DFT results

formula; symmetry; system; method; four-phonon scattering rate of heat-carrying phonons normalized to their total rate at 300 K (Boltzmann equation, r2SCAN functional) [%]; cutoff MFP giving half of the total lattice thermal conductivity at 300 K by the BTE with the r2SCAN meta-GGA [nm]
tetragonal Tb2MnO4(PO4); I-4m2, No. 119; temperature: 300; r2SCAN+rVV10; 6.2; 61.1